First-principles data

InGaAl2Sb4 (Pm) by PET-OMat-S (machine-learned potential) → volume of the unit cell 253.5 Å³, number of formula units Z 1